r2SCAN gives YSc3Ag2 (Pmc21) a reflectance (λ = 450 nm) of 49 %, a reflectance (λ = 550 nm) of 48 %, a reflectance (λ = 633 nm) of 52 % and a reflectance (λ = 650 nm) of 53 %.
r2SCAN predicts that Sc2Hf3N4 (P-3m1) has a reflectance (λ = 450 nm) of 28 %, a reflectance (λ = 550 nm) of 40 %, a reflectance (λ = 633 nm) of 43 % and a reflectance (λ = 650 nm) of 45 %.